* NdCu4Au (F-43m): DFT-r2SCAN CIELAB lightness 78, CIELAB a* (+ red, − green) -6, CIELAB b* -1, CIELAB chroma C* 6
* Ca2Pt3Ge2 (#12): DFT-r2SCAN CIELAB lightness 73, CIELAB a* (+ red, − green) 4, CIELAB b* 3, CIELAB chroma C* 5
* VMoP2 (#44): DFT-r2SCAN CIELAB lightness 77, CIELAB a* (+ red, − green) -2, CIELAB b* 8, CIELAB chroma C* 9
* ThPd (Pnma): DFT-r2SCAN CIELAB lightness 81, CIELAB a* (+ red, − green) -2, CIELAB b* 14, CIELAB chroma C* 14
* Cu4AuSb (#216): DFT-r2SCAN CIELAB lightness 86, CIELAB a* (+ red, − green) 1, CIELAB b* 9, CIELAB chroma C* 9
* Ti3Cu4Si6 (#139): DFT-r2SCAN CIELAB lightness 78, CIELAB a* (+ red, − green) -1, CIELAB b* 3, CIELAB chroma C* 3
* ZrFe4Rh (#216): DFT-r2SCAN CIELAB lightness 82, CIELAB a* (+ red, − green) 1, CIELAB b* 7, CIELAB chroma C* 7
* Rb2Te2Se3 (#12): r2SCAN+rVV10 CIELAB lightness 75, CIELAB a* (+ red, − green) -12, CIELAB b* 21, CIELAB chroma C* 24
* TiTaCrCo (#216): DFT-r2SCAN CIELAB lightness 81, CIELAB a* (+ red, − green) -2, CIELAB b* 0.00, CIELAB chroma C* 2
* Pa4OsRh3 (#25): DFT-r2SCAN CIELAB lightness 78, CIELAB a* (+ red, − green) 0.00, CIELAB b* 1, CIELAB chroma C* 1
* ZrTi3 (#59): DFT-r2SCAN CIELAB lightness 82, CIELAB a* (+ red, − green) 0.00, CIELAB b* 1, CIELAB chroma C* 1
* LaYPd4In2 (P-6m2): DFT-r2SCAN CIELAB lightness 69, CIELAB a* (+ red, − green) 19, CIELAB b* 1, CIELAB chroma C* 19
* SrScZn2Ga2 (#164): DFT-r2SCAN CIELAB lightness 77, CIELAB a* (+ red, − green) 4, CIELAB b* 2, CIELAB chroma C* 4
* ScGa3Al2 (#65): DFT-r2SCAN CIELAB lightness 88, CIELAB a* (+ red, − green) -1, CIELAB b* 1, CIELAB chroma C* 1
* TbFe2B2 (I4/mmm): DFT-r2SCAN CIELAB lightness 71, CIELAB a* (+ red, − green) 8, CIELAB b* -1, CIELAB chroma C* 8
* SrCuAu4Al2 (#166): DFT-r2SCAN CIELAB lightness 89, CIELAB a* (+ red, − green) -4, CIELAB b* 12, CIELAB chroma C* 13
* Y4Pd3 (R-3m): DFT-r2SCAN CIELAB lightness 74, CIELAB a* (+ red, − green) 0.00, CIELAB b* 11, CIELAB chroma C* 11
* PaAgSbN (#129): DFT-r2SCAN CIELAB lightness 77, CIELAB a* (+ red, − green) 1, CIELAB b* 1, CIELAB chroma C* 1
* V2W3Cr (#65): DFT-r2SCAN CIELAB lightness 80, CIELAB a* (+ red, − green) -1, CIELAB b* 0.00, CIELAB chroma C* 1
* HfCoRhPt (Pmmm): DFT-r2SCAN CIELAB lightness 78, CIELAB a* (+ red, − green) 0.00, CIELAB b* -3, CIELAB chroma C* 3
* Sr2Mg3In (#166): DFT-r2SCAN CIELAB lightness 86, CIELAB a* (+ red, − green) 0.00, CIELAB b* 14, CIELAB chroma C* 14
* Zr3NiIr2Zn2In (#38): DFT-r2SCAN CIELAB lightness 79, CIELAB a* (+ red, − green) -1, CIELAB b* 0.00, CIELAB chroma C* 1
* CoPt3 (#123): DFT-r2SCAN CIELAB lightness 87, CIELAB a* (+ red, − green) 0.00, CIELAB b* 3, CIELAB chroma C* 3
* MgAg8Au2 (#12): DFT-r2SCAN CIELAB lightness 97, CIELAB a* (+ red, − green) -5, CIELAB b* 15, CIELAB chroma C* 16